{"compound": "Ni(BrO3)2 (nickel(II) bromate)", "space_group": "P3, No. 143", "system": "temperature: 300", "method": "Boltzmann equation in the hybrid HSE06", "avg. phonon linewidth/frequency (300 K, BTE, HSE06) [%]": 6.00, "proportion of lattice thermal conductivity due to interband phonon tunnelling at 300 K (Boltzmann transport, HSE06) [%]": 37.00}